{"compound": "monoclinic Bi₂Te₃", "space_group": "C2/m, #12", "system": "I_{Te} defect, site 4i at 0.43 0 0.14", "method": "HSE06 hybrid DFT", "charge-state transition level (1+/0) referenced to the VBM [eV]": 0.54, "donor ionization energy (1+/0) [eV]": 0.00}
{"compound": "orthorhombic Ba₂PtSn₃", "space_group": "Pmm2, #25", "method": "r2SCAN meta-GGA", "calculated fundamental gap including spin–orbit effects [eV]": 0.00}
{"compound": "monoclinic CaTeO₃", "space_group": "P2₁, #4", "method": "r2SCAN meta-GGA", "remark": "signs depend on the cell's orientation", "piezoelectric stress constant (e34) [C/m2]": -0.09, "piezoelectric stress constant (e36) [C/m2]": 0.08}
{"compound": "monoclinic BeSiBiSb", "space_group": "Cc, #9", "method": "HSE06 hybrid DFT", "calculated bandgap energy [eV]": 0.82}
{"compound": "triclinic CdCON₂H₄Cl₂", "space_group": "P-1, #2", "system": "V_{O} defect", "method": "DD-RSH-CAM", "remark": "further charges may be stable", "charge-state transition level (2+/0) referenced to the VBM [eV]": 2.75, "charge-state transition level (2+/0) under the CBM [eV]": 4.61}
{"compound": "wurtzite GaN", "space_group": "P63mc", "system": "C on N's site next to interstitial Ga", "method": "HSE06 hybrid DFT", "remark": "the host may rearrange around C_N(+3)", "association energy (Fermi level at the valence band maximum, energy released on pairing) [eV]": 1.11}
{"compound": "SmNi2Sb2", "space_group": "I4/mmm", "method": "PBEsol+DMFT", "remark": "not the ground state", "maximum PM-phase persistent d-shell moment [μ_B]": 0.023, "instantaneous d-shell moment (maximum over sites) [μ_B]": 0.918, "QP mass enhancement": 1.154}
{"compound": "rhombohedral AlGeTe", "space_group": "R-3m, #166", "system": "at 600 K", "method": "r²SCAN+rVV10", "50% thermal conductivity accumulation frequency at 100 nm grain size [cm^-1]": 71, "90% thermal conductivity accumulation frequency at 100 nm grain size [cm^-1]": 108}
{"compound": "CsI7", "space_group": "Cmcm", "method": "r²SCAN+rVV10", "ρ [g/cm^3]": 4.22, "formation energy with respect to competing phases [meV per atom]": 99, "crystal binding energy relative to isolated atoms [eV/atom]": 1.75}
{"compound": "monoclinic TaPt₂S₃Se₃", "space_group": "Cm, #8", "system": "2D form, 1 layer", "method": "rev-vdW-DF2", "remark": "doubtful", "work function Φ [eV]": 4.62}
{"compound": "tetragonal NpCuPO", "space_group": "P4/nmm, #129", "method": "r2SCAN meta-GGA", "partial DOS of Np 6d states at EF per eV and Np atom": 0.006, "partial DOS of Np 5f states at EF per eV and Np atom": 0.21, "partial DOS of Cu 3d states at EF per eV and Cu atom": 0.014, "partial DOS of P 3p states at EF per eV and P atom": 0.029, "partial DOS of O 2p states at EF per eV and O atom": 0.003}
{"compound": "tetragonal Nb₃B₂", "space_group": "P4/mbm, #127", "system": "(100) facet, top layer Nb, then B", "method": "r2SCAN meta-GGA", "work function Φ [eV]": 3.84, "expt.": "Nb3B2 (P4/mbm): work function = 3.3 eV (thermionic emission)"}
{"compound": "tetragonal Ti₄TaIr₅", "space_group": "P4/mmm, #123", "method": "r2SCAN meta-GGA", "shear elastic modulus [GPa]": 97.3, "Young's modulus E [GPa]": 259, "Poisson coefficient": 0.33, "ρ [g/cm^3]": 14.7, "modulus of hydrostatic compression [GPa]": 256, "elastic anisotropy (universal index)": 0.36}
{"compound": "tetragonal K₂UGeO₆", "space_group": "P4₂/m, #84", "method": "r2SCAN meta-GGA", "elastic stiffness constant C11 [GPa]": 116, "elastic stiffness constant C12 [GPa]": 45.5, "elastic stiffness constant C13 [GPa]": 43.1, "elastic stiffness constant C33 [GPa]": 86.3, "elastic stiffness constant C44 [GPa]": 24.2, "elastic stiffness constant C66 [GPa]": 43.5}
{"compound": "triclinic Ti₂O(PO₄)₂", "space_group": "P-1, #2", "system": "(010) facet, top layer half a layer of O, then P, from the bulk band edges", "method": "r2SCAN meta-GGA", "surface ionization potential (IP) [eV]": 9.75}
{"compound": "triclinic MgCdCoAs₂O₈", "space_group": "P1, #1", "method": "r2SCAN meta-GGA", "largest atomic spin magnetic moment [μ_B]": 2.691}
{"compound": "orthorhombic ZrNiGe", "space_group": "Pnma, #62", "system": "(001) facet, 7.3 Å film", "method": "GGA-PBEsol", "surface energy γ [J/m2]": 2.54}
{"compound": "tetragonal SrCdF₄", "space_group": "I4₁/a, #88", "method": "r2SCAN meta-GGA", "EFG Vzz (Sr) [×10²¹ V/m²]": 1.59, "asymmetry parameter η of the Sr EFG tensor": 0.00, "magnitude of e²qQ/h at the Sr site [MHz]": 11.8, "highest-frequency Sr NQR line [MHz]": 1.96, "EFG Vzz (Cd) [×10²¹ V/m²]": -0.69, "asymmetry parameter η of the Cd EFG tensor": 0.00}
{"compound": "BaHf(BO3)2", "space_group": "R-3c", "system": "holes", "method": "r²SCAN+SOC", "peak relaxation-time-normalized power factor at 300 K [×10¹⁰ W/(m K² s)]": 8.8, "peak relaxation-time-normalized power factor at 600 K [×10¹⁰ W/(m K² s)]": 19, "peak relaxation-time-normalized power factor at 900 K [×10¹⁰ W/(m K² s)]": 26}
{"compound": "K2HgSnSe4", "space_group": "I-42m", "method": "r2SCAN meta-GGA", "n (E ⊥ c)": 2.268, "index of refraction for c-polarized light": 2.748}
{"compound": "monoclinic NaCuPuTeSe₂", "space_group": "P2₁/m, #11", "method": "r²SCAN+rVV10", "Cu–Se nearest-neighbor distance [Å]": 2.50, "Cu–Te nearest-neighbor distance [Å]": 2.62, "Pu–Se nearest-neighbor distance [Å]": 2.81, "Na–Se nearest-neighbor distance [Å]": 2.99}
{"compound": "monoclinic Li₄RuIrO₆", "space_group": "C2, #5", "method": "r2SCAN meta-GGA", "cohesion energy calculated with SO coupling [eV/atom]": 4.63}
{"compound": "hexagonal Hf₂MnNi₃", "space_group": "P6₃/mmc, #194", "method": "r2SCAN meta-GGA", "average volume per atom [Å^3/atom]": 14.1}
{"compound": "hexagonal TlInBi", "space_group": "P-6m2, #187", "method": "r²SCAN+rVV10", "Bi 6s PDOS per atom integrated over occupied states": 1.8, "centre of gravity of the occupied Bi 6s states with respect to the Fermi energy [eV]": -10.70, "Bi 6p PDOS per atom integrated over occupied states": 3.1, "centre of gravity of the occupied Bi 6p states with respect to the Fermi energy [eV]": -2.62}